Computed values

Formula	Space group	Functional	Result
FeMn3Ni3	P1	GGA-PBEsol	unit-cell volume (Z = 1) 74.19 Å³
inverse Heusler Fe2CoGe	-	r²SCAN	unit-cell volume (Z = 4) 185.8 Å³